Calculated properties

HSE06 gives TlPdPaSe3 (Cmcm) a computed band gap of 1.3 eV. LDA gives HfNbF6 (Fm-3m) (+0.5% biaxial strain in the (111) plane) a computed band gap of 0.0 eV. HSE06 gives YOsO4 (Pc) a computed band gap of 2.1 eV. LC-ωPBE gives ordered Hg0.5Zn0.5Se (P3m1) (on the lattice of HgZnS2) a computed band gap of 5.6 eV. r2SCAN+rVV10 predicts that KAcTe2 (R-3m) has a computed band gap of 2.2 eV. r²SCAN predicts that MoMnFeAl (P4mm) (+3.6% biaxial strain in the (100) plane) has a computed band gap of 0.0 eV. HSE06 gives YLaSi2 (Pmc21) (on the lattice of CaLaSi2) a computed band gap of 0.0 eV. HSE06 gives Ra4CoRe2O12 (R-3m) a computed band gap of 2.8 eV. HSE06 gives LaLu3Cr4C2Si4 (Amm2) a computed band gap of 0.0 eV. HSE06 with spin-orbit coupling predicts that TlBiS2 (R-3m) has a computed band gap of 0.4 eV. Measurements on it find a band gap of 0.4 eV. r2SCANh predicts that alpha-GaF3 (on the r2SCAN structure) has a computed band gap of 7.4 eV. As measured, GaF3 (R-3c) has a band gap of 9.8 eV. PBEsol gives Cu2GaAlSe4 (I-4) (+5.4% shear strain between [110] and [001]) a computed band gap of 0.4 eV. Experimentally, unstrained CuAl0.5Ga0.5Se2 (alloy) has a band gap of 2.21 eV (single crystal, 10 K, from A exciton series, wavelength-modulated reflectivity). HSE06 gives LiAc4RhO8 (Cmmm) a computed band gap of 1.8 eV. HSE06 gives CuCrSnTe4 (Imma) a computed band gap of 0.0 eV. HISS+SOC gives the (101) face of TaNi4Al5 (P4/mmm) (11.2 Å film) a computed band gap of 0.0 eV. PBEsol predicts that Ba2TaO4 (I4/mmm) (-0.8% uniaxial strain along [001]) has a computed band gap of 0.0 eV.